First-principles data

r²SCAN with the gap of HSE06, with independent particles run on 2H-CuScO2 (P63/mmc) finished: largest principal static electronic refractive index n(0) = 2.24, Wemple–DiDomenico oscillator energy = 6.4 eV